First-principles data

BiCaMg2P in P3m1 was studied in r²SCAN+rVV10, where its bulk modulus K equals 49 GPa.
Co3Ni4 in I4/mmm (at 6 GPa) was studied in PET-OMat-S (machine-learned potential), where its V/N equals 10.4 Å^3/atom.